First-principles data

| formula | space group | system | theory | remark | result |
|---|---|---|---|---|---|
| Cu3K3P2 | R-3m | - | r²SCAN | without LO-TO splitting | maximum zone-center phonon frequency (no LO-TO splitting) 371 cm-1 |
| PbFe2As2O10H2(001) slab | C2/m | half a layer of PbO2 termination above As, from the bulk band edges | HSE | - | E_vac − E_CBM 4.39 eV |
| Cd3ZnSeTe3 | R3m | - | HISS | - | calculated band gap 1.64 eV |
| Ce2O2Se | P-3m1 | temperature: 300 | Boltzmann equation in PET-OMat, on a structure that the potential relaxed and DFT didn't | - | average lattice thermal conductivity at 300 K from the Boltzmann transport equation with a machine-learned potential 6.36 W/mK; largest principal value of the lattice thermal conductivity tensor at 300 K (machine learning interatomic potential, phonon BTE) 6.54 W/mK; min. principal κL (300 K, BTE, MLIP) 6.01 W/mK; ratio of largest to smallest principal lattice thermal conductivity at 300 K from the phonon Boltzmann equation with a machine-learnt potential 1.09; direction-averaged LTC in the isotopically pure limit at 300 K (MLP-based phonon BTE) 6.45 W/mK; mean ratio of phonon linewidth to phonon frequency at 300 K from the Boltzmann equation with MLIP force constants 2.20 % |
| Fe2Ge | I4/mmm | - | r²SCAN + SOC | - | spin magnetisation 1.61 T |
| AgZnGa | I4mm | - | r²SCAN | - | g(EF) 0.22 per eV per atom |
| Mo6VTa | P4/mmm | - | r²SCAN | - | elastic constant C11 393 GPa; elastic constant C12 218 GPa; elastic constant C13 156 GPa; elastic constant C33 457 GPa; elastic constant C44 88.8 GPa; elastic constant C66 152 GPa |
| Bi2PtMg6 | P-62m | - | r²SCAN | - | EFG asymmetry parameter η at the Bi site 0.00 |